First-principles data

Calculations on Nb1 Ti1 (I4/mmm, no. 139) with GGA-PBEsol yield a volume of the unit cell of 271.8 Å³ and a number of atoms in the cell of 16.
With r²SCAN, we obtain for Al3 Co2 Cu1 (P4/mmm, no. 123) a unit cell volume (Z = 1) of 70.72 Å³ and a volume per atom of 11.79 Å³.
Calculations on zirconium orthogermanate (Cm, no. 8) with LAK yield a cell volume (Z = 4) of 317.9 Å³.
With GGA-PBEsol, we obtain for Heusler DyPd₂Sn a conventional cell volume of 299.4 Å³ and a number of formula units Z of 4.
Calculations on YbTe2 (P4/nmm) with r2SCAN+rVV10 yield a volume of the conventional unit cell of 173.9 Å³ and a number of formula units Z of 2.
Calculations on GaAl2N3 (P31m) with PET-MAD-S 1.6 (machine-learned potential) yield a unit-cell volume (12 atoms) of 128.9 Å³.
Calculations on Mg3Pd2Ag3 (P-62m) with r²SCAN yield a unit-cell volume (Z = 1) of 137.2 Å³.
With r²SCAN, we obtain for Sr2CaFeSi4O12 (C2) a unit cell volume (40 atoms) of 494.4 Å³.
Calculations on C1 N2 Ti4 (Cmmm, no. 65) with r²SCAN yield a unit cell volume (Z = 2) of 154.0 Å³ and a volume per atom of 11.00 Å³.
Calculations on Be1 Ge2 N4 Zn1 (I4̄, no. 82) with r²SCAN yield a conventional cell volume (Z = 2) of 164.6 Å³.
Calculations on MgSc16Ge7Se32 (P-43m) with HSEsol yield a unit cell volume of 1402 Å³ and a number of atoms in the cell of 56.
Calculations on copper cyanide (P6mm, no. 183) with HSE06+D3 yield a cell volume V of 54.01 Å³, a number of formula units Z of 1 and a volume per atom of 18.00 Å³.
With PBE+U, we obtain for Ag2 B2 Mn2 O7 (P3̄1c, no. 163) a unit cell volume of 346.6 Å³, a number of formula units Z of 2 and a volume per atom of 13.33 Å³.
With GGA-PBEsol, we obtain for Cu1 Si1 Sr1 (P6̄m2, no. 187) a unit cell volume of 65.83 Å³ and a number of formula units Z of 1.
With r²SCAN, we obtain for Ga1 Li2 Pt1 (F4̄3m, no. 216) a volume of the unit cell of 217.6 Å³, a number of atoms in the cell of 16 and a volume per atom of 13.60 Å³.
Calculations on fluorite-type LaH2 (Fm-3m) with optPBE-vdW yield a volume of the conventional unit cell (Z = 4) of 182.7 Å³.
Calculations on layered LiTiO₂ (R3̄m, no. 166) with GGA-PBE yield a volume of the unit cell (hexagonal axes) of 111.2 Å³ and a number of atoms in the cell of 12.
Calculations on Ba1 Ge1 Pt1 Si2 (I4mm, no. 107) with r²SCAN yield a conventional cell volume of 204.6 Å³, a number of atoms in the cell of 10 and a volume per atom of 20.46 Å³.
Calculations on chalcopyrite silver indium disulfide with PET-OMat-S (machine-learned potential) yield a volume of the unit cell of 403.6 Å³, a number of formula units Z of 4 and a volume per atom of 25.23 Å³.
With SevenNet-l3i5 (machine-learned potential), we obtain for Au5 Pd1 (Cmmm, no. 65) a conventional cell volume (Z = 2) of 211.6 Å³.
With r²SCAN, we obtain for Al3 Y4 Zn3 (Amm2, no. 38) a volume of the unit cell (20 atoms) of 438.5 Å³.
With r²SCAN, we obtain for Cu1 Sc1 Se2 (R3̄m, no. 166) a unit-cell volume (hexagonal axes, 12 atoms) of 300.4 Å³.
With r2SCAN+rVV10, we obtain for Te6 W2 Zr1 (P3̄1m, no. 162) a volume of the conventional unit cell (Z = 1) of 246.8 Å³ and a volume per atom of 27.42 Å³.
With r²SCAN, we obtain for Ge3Si5C8 (P3m1) a volume of the unit cell of 174.6 Å³, a number of formula units Z of 1 and a volume per atom of 10.92 Å³.